Computed values

- Rh$_7$Co (space group I4/mmm): PBEsol+DMFT electronic heat capacity coefficient γ 45.136 mJ/(mol K²)
- SrMgPd$_2$Si$_2$ (space group P$\bar{3}$m1): PBEsol+DMFT electronic heat capacity coefficient γ 5.688 mJ/(mol K²)